DFT results

Ba₂AgCuTe₂F₂ (P-4m2) by r2SCAN → volume of the unit cell (Z = 1) 192.5 Å³
CoAl₂ (P-3m1) by PBEsol → volume of the unit cell (Z = 1) 39.96 Å³
α-quartz GeO2 (P3121) by rigid-ion Morse (force field) → volume of the unit cell (9 atoms) 149.6 Å³
Ga₂AlBAs₄ (P3m1) by PBEsol → volume of the unit cell (Z = 1) 163.1 Å³, volume per atom 20.38 Å³
Al₅PSb₄ (R3m) by LAK → volume of the unit cell (hexagonal axes, 30 atoms) 859.2 Å³
HfPdCuGa2 (I-4m2) by BEEF-vdW → volume of the unit cell 165.6 Å³, number of atoms in the cell 10
TaCoNiSi₃ (R3m) by r2SCAN → volume of the unit cell (hexagonal axes, 18 atoms) 249.9 Å³
CuAu-I ordered InGaAs₂ by RPBE+D3 → volume of the unit cell (4 atoms) 105.1 Å³, volume per atom 26.29 Å³